Calculations on a (001)-oriented surface of LaIrO4 in P21/c (film thickness 3.7 Å) with DFT-PBEsol yield a surface energy of 0.9 J/m2.
With DFT (LDA), we obtain for SrPtF6 in Fm-3m (+3% biaxial strain in the (001) plane) a calculated band gap of 2.4 eV.
Calculations on BaSr2Cr2O8 in C2 with r2SCAN + spin-orbit coupling yield a spin magnetisation of 0.13 T.
Calculations on Sc6Pd5Al in Cmmm with DFT-r2SCAN yield a colour CIELAB (L*) of 70, a colour CIELAB (a*) of 5, a colour CIELAB (b*) of 14 and a colour CIELAB (C*) of 15.
With r2SCAN+rVV10, we obtain for C11H12N4O8Zn2 in P-1 a bulk modulus of 25 GPa.
Calculations on C22H18Cu4I4N4S2 in P-1 with r2SCAN+rVV10 yield an electron mass within layers of 16 m_e, an electron density of states mass of 11 m_e, an effective density of conduction states at 300 K of 8.7e+20 per cm³, a distance to the next conduction band of 0.21 eV, a hole mass of 4.4 m_e and a hole mass within layers of 3.0 m_e.
Calculations on Cs2KAt3 in P-3m1 with r2SCAN+rVV10 yield a mean Bader charge (Cs) of 0.79 e, a mean Bader charge (K) of 0.82 e and a mean Bader charge (At) of -0.80 e.
With r2SCAN+U ΔSCF, scaled to measurement, we obtain for Y2Si3O3N4 in P21 an estimated energy of Ce³⁺'s lowest 4f-5d absorption of 3.01 eV.